DFT results

Crystal & Space group & Theory & Share of one kind of magnetic ion in the states at the poorer edge of the gap by DMFT [%] \\
\hline
CaMoO3 & Pnma & PBEsol+DMFT at 600 K & 0.00 \\